PET-OMat-S+D3(BJ) (machine-learned potential) gives beryllium zinc selenide (Be4ZnSe5) (I-4m2, no. 119) a G_Hill of 47.55 GPa, a VRH Young's modulus of 118.2 GPa, an elastic stiffness c11 of 148.4 GPa, an elastic stiffness c12 of 25.33 GPa, an elastic stiffness c13 of 54.67 GPa and an elastic stiffness c33 of 124.2 GPa.